Computed values

formula, space group, case, theory, remark, result
SrTiCl6, No. 166, -, DFT (PBEsol), -, ε∞ (isotropic average) 2.830; n∞ (orientational average) 1.682; signed birefringence (nε − nω) 0.177
Sr3Al2P4, No. 15, -, DFT (PBEsol), doubtful, ε∞ (isotropic average) 8.593; n∞ (orientational average) 2.931
Sr2GaNbO6, No. 87, -, EV93, -, ε∞ (isotropic average) 4.592; n∞ (orientational average) 2.143; signed birefringence (nε − nω) 0.010
HfZr2SiC4, P3m1, +1.5% biaxial strain in the (11-20) plane, DFT (PBEsol), doubtful, ε∞ (isotropic average) 15.45; n∞ (orientational average) 3.930
Ba2Ga4TeSe7, Pm, -, DFT (PBEsol), -, ε∞ (isotropic average) 6.711; n∞ (orientational average) 2.591
CdZn3SeTe3, Amm2, -, DFT (PBEsol), doubtful, ε∞ (isotropic average) 8.810; n∞ (orientational average) 2.968
Cu2AlGaO4, No. 187, "SL with (m, n) = (2, 2)", DFT (PBEsol), -, ε∞ (isotropic average) 5.883; n∞ (orientational average) 2.426
MgAl2Se4, P-42m, -, r2SCAN+D3(BJ)-ATM, -, ε∞ (isotropic average) 4.980; n∞ (orientational average) 2.232; signed birefringence (nε − nω) -0.075